Calculated properties

[DFT-r2SCAN] a-Co48Fe30P22 (remark: a learned potential made the glass; this method failed its lab check): lattice component of the thermal conductivity at room temperature = 0.85 W/m-K
[r²SCAN+D3(BJ)] gray Se, (0001) plane strained biaxially by +1.5%: frequency of the lowest Γ-point optical mode (negative values denote imaginary frequencies) = 102.7 1/cm, mean κ_lat (T = 300 K) = 1.749 W/m-K, κph(300 K) perpendicular to the c axis = 0.636 W/m-K, c-axis κ_lat at room temperature = 3.974 W/m-K, orientation-averaged phonon thermal conductivity at room temperature for isotopically pure material = 1.776 W/m-K; vs measured: unstrained Se (P3121): thermal conductivity = 2 W/(m K) (298 K); unstrained Se (gray, P3121): thermal conductivity = 1.31 W/(m K) (in the basal plane, 300 K), thermal conductivity = 4.52 W/(m K) (along c, 300 K)
[HSE06 + spin-orbit coupling] SnHgCu2SeS3 in Cm, #8, mobile holes (h⁺): thermoelectric power at room temperature and a carrier density of 1e+18 cm⁻³ = 525 uV/K, thermoelectric power at room temperature and a carrier density of 1e+19 cm⁻³ = 332 uV/K, thermoelectric power at room temperature and a carrier density of 1e+20 cm⁻³ = 168 uV/K, thermoelectric power at room temperature and a carrier density of 1e+21 cm⁻³ = 60 uV/K
[r²SCAN+rVV10 with HSE06 band edges] AlF3 (01-12) with a W5Si3 (100) overlayer (remark: this method failed a lab check: a barrier's change between two metals on one substrate): φBn = 3.00 eV, φBp = 7.74 eV
[DFT-r2SCAN] tantalum tungsten silicide TaWSi4 in P6422, #181: average energy of a set of vacancies = 1.58 eV
[DFT-r2SCAN] intermetallic Ca8IrPd2 in Cm, #8: D(EF) with spin-orbit interaction = 0.54 per eV per atom
[DFT-r2SCAN] Ga5P3Te2S in Pmm2, #25, absolute temperature 600 K: lattice thermal conductivity κL = 5.6 W/m-K, isotopically pure lattice thermal conductivity = 5.8 W/m-K, lattice thermal conductivity including grain-boundary scattering (100 nm grains) = 3.3 W/m-K, lattice component of thermal diffusivity = 3.3 mm²/s, CV per unit volume = 1.71 MJ/(m³ K), specific-heat-weighted anharmonic phonon linewidth in percent of frequency = 1.8
[MACE-MPA-0 (machine-learned potential)] intermetallic NbMo8 in I4/mmm, #139, (001) plane strained biaxially by +0.5%: volume per atom = 16 Å³ per atom
[DFT-r2SCAN] intermetallic Ca3Ag8Zn in R3m, #160: reflectance at 450 nm = 63 %, reflectance at 550 nm = 73 %, reflectance at 633 nm = 79 %, reflectance at 650 nm = 80 %
[r²SCAN+U] francium sodium cerium iodide Fr2NaCeI6 in Fm-3m, #225: ΔE_hull = 0.0 meV/atom, density = 4.67 g/cm3
[DFT-r2SCAN] Bi2TbO4Br in P4/mmm, #123, absolute temperature 300 K: frequency below which phonons contribute 50% of κL = 57 1/cm, frequency below which phonons contribute 90% of κL = 280 1/cm
[DFT-r2SCAN] intermetallic ZrNiIrIn in F-43m, #216: imaginary part of the dielectric constant due to interband transitions at 3 eV = 17, imaginary part of the dielectric constant due to interband transitions at 5 eV = 12